DFT results

Within r2SCAN+U, ErNiO3 (space group No. 14) (remark: 4f moments left out) is found to have a total spin moment per formula unit of 1.0 μB.
AgCo (space group No. 129) was studied in PBEsol (remark: another spin order may be lower), where its magnetic moment equals 1.59 μB/formula unit.
3R-NbSe2 (space group No. 160) was studied in PBE, where its magnetic moment equals 0.00 μB per formula unit.
Within r²SCAN, As3Mo2 (space group No. 12) is found to have a total spin moment of 0.00 μB/formula unit.
Within r²SCAN, AgGaAl6 (space group R-3m) is found to have a total spin moment per formula unit of 0.00 μB.
Within AM05, CoMg5Ni2O8 (space group No. 123) (remark: not the ground state) is found to have a total magnetic moment of 3.66 μB per formula unit.
Rb2OsO4 (space group I4/mmm) was studied in r2SCAN+rVV10 (remark: the magnetic order is undecided), where its total spin moment equals 1.29 μB/formula unit.
Within r²SCAN, Rb2Sr(O2)2 (space group Ibam) is found to have a magnetic moment of 0.00 μB per formula unit.
Within r2SCAN+U, O18SrV13 (space group No. 1) is found to have a magnetic moment per formula unit of 0.00 μB.
Within r2SCAN+U, CrF6Gd (space group No. 148) is found to have a magnetic moment per formula unit of 4.0 μB.
AuBa2 (space group No. 225) was studied in r²SCAN, where its net moment per formula unit equals 0.00 μB.
Within HSE06, WCo3AlCu (space group I4/mmm) (remark: doubtful: it relaxed to a cell whose proportions differ from the given one's by over 8%; another spin order may be lower) is found to have a total magnetic moment of 5.20 μB/formula unit.